Simulation summary

At the DFT-HSE06 level, C12H8FeN10 in C2/m shows a calculated minimum direct band gap of 2.94 eV and a calculated Eg (with SOC) of 2.90 eV. According to DFT-r2SCAN, AlAuTa in P4/nmm has an absorptive part ε2 of the interband dielectric function averaged from 800 to 2500 nm of 26. At the r2SCAN+rVV10 level, a bilayer with WSi2N4 on top of InSe shows a binding energy between the layers of 15.7 meV/Å², a van der Waals gap of 3.36 Å and a dipole-induced potential step at the interface of -0.135 eV. At the r2SCAN+rVV10 level, C7H7ClN4 in P21/c shows a chlorine electric field gradient (Vzz) of 1.23 ×10²¹ V/m², a η of the EFG at Cl of 0.11, a Cl quadrupolar coupling magnitude of 2.43 MHz and a highest pure quadrupole resonance frequency of chlorine of 1.22 MHz. At the DFT-r2SCAN level, RuMgGe4 in I4/mcm shows a volume per atom of 16.9 A^3/atom. At the a dielectric-dependent hybrid+SOC level, NaNbO3/BaTiO3, strained to BaTiO3 (001) shows a valence band offset ΔEv (positive if lower in BaTiO3) of -0.134 eV, a calculated bandgap of NaNbO3 of 3.14 eV and a calculated bandgap of BaTiO3 of 3.19 eV. According to DFT-r2SCAN, PdRhCaGe2 in I-4m2 has a volumetric mass density of 7.213 g/cc, a mean nearest-neighbor separation of 2.623 Å, a lattice constant a of 4.173 Å, a unit-cell edge length c of 10.44 Å and a mean bond length between the Rh site and its 4 nearest neighbours of 2.475 Å. At the DFT-HSE06 level, the (010) surface of SrGa2Te4 in Cccm (ending in half a plane of Sr over Te, from the bulk band edges) shows a surface electron affinity of 3.20 eV.